ensemble Monte Carlo (on r²SCAN's valleys corrected by HSE06) run on InGaS3 (space group Cmc21) finished: electron v_avg from x = 0 to 50 nm under an applied field of 100 kV/cm = 1.42 10⁷ cm/s, electron drift velocity at 100 kV/cm = 1.24 10⁷ cm/s